First-principles data

With r²SCAN+U, we obtain for Ag2CuNpO6 (space group C2/m, no. 12) an average net Bader charge per Ag atom of 0.82 e, an average net Bader charge per Cu atom of 1.24 e, an average net Bader charge per Np atom of 2.90 e and an average net Bader charge per O atom of -0.96 e.
With r²SCAN+rVV10 shifted to the HSE06 gap, we obtain for C24H28Co2 (space group P-1, no. 2) a calculated offset of the absorption onset above the band gap of 0.05 eV, an absorption threshold for vertical transitions at α = 10 μm⁻¹ of 3.17 eV, a direct contribution to the absorption coefficient at 589 nm of 0.00 per μm and an ideal solar cell efficiency for a 0.5 μm thick absorber with direct absorption only of 4.2 %.
Calculations on Ni2SnTb2 (space group Immm, no. 71) with DFT (r2SCAN) (remark: 4f levels left out) yield a calculated VBM–CBM gap of 0.00 eV.
Calculations on AgCoMg2 (space group P4/mmm, no. 123) with PET-OMAD-S (machine-learned potential) yield a volume of 15.4 A^3/atom.
Calculations on Ta2VMoC4 (space group R3m) with DFT (PBEsol) yield a density of states within about 0.2 eV of the Fermi energy of 0.423 states/eV per atom, an arithmetic mean of the Voigt and Reuss shear moduli of 205.5 GPa, an isotropic Young's modulus in the Voigt–Reuss–Hill (VRH) scheme of 512.1 GPa, a stiffness matrix element C11 of 601.6 GPa, a stiffness matrix element C12 of 175.6 GPa and a stiffness matrix element C13 of 227.4 GPa.
With MACE-MPA-0 (machine-learned potential), we obtain for Na2VS2F (space group C2/m) (+2.25% shear strain between [010] and [100]) an E(ε) − E(0) of 0.760 meV atom⁻¹ and a σ_shear of 0.647 GPa.
With DFT (PBEsol), we obtain for RuSi2Ti2 (space group Immm, no. 71) a Debye characteristic temperature from elastic data of 554.6 K.
With HSE06 + SOC, we obtain for the In0.375Ga0.625As0.4375P0.5625/In0.3125Al0.3125Ga0.375As interface, (001) orientation, at the in-plane lattice constant of InP a conduction band offset of In0.3125Al0.3125Ga0.375As with respect to In0.375Ga0.625As0.4375P0.5625 of 0.076 eV, a valence band offset of In0.375Ga0.625As0.4375P0.5625 with respect to In0.3125Al0.3125Ga0.375As of 0.026 eV, a calculated E_g(In0.375Ga0.625As0.4375P0.5625) of 1.006 eV and a calculated E_g(In0.3125Al0.3125Ga0.375As) of 1.107 eV.
Calculations on a NbGe2(0001) contact on AuBr(001) with r²SCAN+rVV10 with HSE06 band edges (remark: this method failed a lab check: a barrier's change between two metals on one substrate) yield an electron barrier height of 1.61 eV and a hole barrier height of 0.89 eV.
Calculations on SrTe4Y2 (space group P2/m, no. 10) with r²SCAN+rVV10 yield an elastic tensor component C11 of 72.4 GPa, an elastic tensor component C12 of 17.7 GPa, an elastic tensor component C13 of 23.5 GPa, an elastic tensor component C22 of 71.7 GPa, an elastic tensor component C23 of 19.4 GPa and an elastic tensor component C33 of 49.4 GPa.
Calculations on Ge3Si (space group P-4m2, no. 115) (at p = 6 GPa) with DFT (LDA) yield a calculated VBM–CBM gap of 0.32 eV.
With DFT (r2SCAN), we obtain for the B2H2In2K2O18P4(001) surface (space group P-1, no. 2) (outermost layer O, subsurface K) a surface formation energy of 0.55 J/m2.
With r²SCAN+rVV10, we obtain for C10H14O5 (space group P-1, no. 2) an enthalpy of formation of -0.35 eV per atom.
Calculations on CaFeSn(PO4)3 (space group R3c) with r²SCAN+U yield an average net Bader charge per Ca atom of 1.70 e, an average net Bader charge per Fe atom of 2.09 e, an average net Bader charge per Sn atom of 2.77 e, an average net Bader charge per P atom of 3.91 e and an average net Bader charge per O atom of -1.52 e.
Calculations on a TaC(100) contact on La2O2Te(101) with r²SCAN+rVV10 with HSE06 band edges (remark: this method failed a lab check: a barrier's change between two metals on one substrate) yield an electron barrier height of 1.80 eV and a hole barrier height of 0.82 eV.
With r²SCAN+rVV10 with HSE06 band edges, we obtain for the ZrN(100)/monolayer MoSi2N4 contact (remark: this method failed a lab check: a barrier's change between two contacts, against spectra) an electron barrier height of -0.101 eV and a hole barrier height of 2.478 eV.
With r²SCAN+rVV10, we obtain for C15H17Cl2NO2 (space group P-1, no. 2) an E_hull of 217 meV atom⁻¹, an E_coh of 4.74 eV per atom and a crystal density of 1.48 g/cc.
Calculations on tricopper silicide (space group Pm-3m, no. 221) with DFT (r2SCAN) yield a resistivity ρ at 300 K of 5.1 μΩ·cm. Experimentally, Cu3Si (phase not stated) has a resistivity of 53 μΩ cm (film, 293 K).
With r²SCAN+rVV10, we obtain for Th3P4-type La3Te4 a single-axis rms displacement u_rms (La, 298 K) of 0.106 angstrom and a single-axis rms displacement u_rms (Te, 298 K) of 0.098 angstrom.
With DFT (r2SCAN), we obtain for Ti6Ta2Mo (space group P-3) an optical dielectric constant (real part, 633 nm) of -5.6 and an imaginary part of the dielectric constant at a wavelength of 633 nm of 29.
Calculations on electron transport in orthorhombic lead(II) zirconate with r²SCAN + SOC yield a Seebeck coefficient α for a doping density of 1e+18/cm³ at 600 K of -493 μV K⁻¹, a Seebeck coefficient α for a doping density of 1e+19/cm³ at 600 K of -299 μV K⁻¹, a Seebeck coefficient α for a doping density of 1e+20/cm³ at 600 K of -139 μV K⁻¹ and a Seebeck coefficient α for a doping density of 1e+21/cm³ at 600 K of -45 μV K⁻¹.
With DFT (r2SCAN), we obtain for ScAlN2 (space group Pmc21) a bulk modulus B of 159 GPa.
Calculations on B6BaIr12 (space group R-3m, no. 166) with DFT (r2SCAN) (remark: metallic, and in good metals electrons carry most of the heat) yield a Pugh's ductility index (B/G) of 2.84, a longitudinal acoustic velocity of 4.92 km s⁻¹, a shear-wave speed c_s of 2.41 km s⁻¹, a Debye velocity of 2.71 km s⁻¹, a Debye temperature of 341 K and a minimum phonon thermal conductivity of 0.97 W/m-K.
Calculations on Al2BaCu (space group Cmcm, no. 63) with DFT (r2SCAN) yield an ε″ (interband, 0.5 eV) of 37, an ε″ (interband, 0.75 eV) of 24, an ε″ (interband, 1 eV) of 21, an ε″ (interband, 1.25 eV) of 16, an ε″ (interband, 1.5 eV) of 14 and an ε″ (interband, 2 eV) of 17.